Crystal, Space group, Theory, Result
Ta3Al5, P4/mmm, DFT (PBE), unit cell volume 131.8 Å³; number of atoms in the cell 8; volume per atom 16.48 Å³
Ag2MnTe2, No. 72, r²SCAN+rVV10, cell volume V (Z = 4) 466.4 Å³; volume per atom 23.32 Å³
MgMn6Sn6, No. 191, CHGNet 0.3.0 (machine-learned potential), unit cell volume (13 atoms) 231.2 Å³
orthorhombic tridymite (SiO2), C2221, rigid-ion Morse (force field), volume of the conventional unit cell 364.9 Å³; number of formula units Z 8; volume per atom 15.20 Å³
Cu5AuGe5BO18, No. 1, r²SCAN+U, volume of the conventional unit cell (Z = 1) 492.6 Å³
NpO2F2, No. 166, PET-OMat-S+D3(BJ) (machine-learned potential), cell volume (hexagonal axes) 240.4 Å³; number of formula units Z 3
AgP3O6, No. 10, HSE06 hybrid DFT, volume of the unit cell 146.1 Å³; number of atoms in the cell 10; volume per atom 14.61 Å³
LiBaSn3, No. 166, r2SCAN meta-GGA, unit cell volume (hexagonal axes) 934.8 Å³; number of atoms in the cell 30
MgCu2SiTe3S, No. 7, MACE-MPA-0 (machine-learned potential), cell volume V (16 atoms) 418.7 Å³
TaNi5, No. 123, r2SCAN meta-GGA, volume of the unit cell 71.21 Å³; number of atoms in the cell 6; volume per atom 11.87 Å³
SrRh6SiSb3, No. 187, r2SCAN meta-GGA, unit-cell volume 191.3 Å³; number of formula units Z 1
Pb3Se2S, P63/mmc, r²SCAN+rVV10, volume of the unit cell (Z = 2) 338.3 Å³